DFT results

## Ni₂AsS (P6̄m2)
DFT-PBEsol results
volume of the conventional unit cell (4 atoms): 53.44 Å³

## BaS₂ (barium disulfide) (C2/c)
DFT-r2SCAN results
volume of the unit cell (Z = 4): 357.7 Å³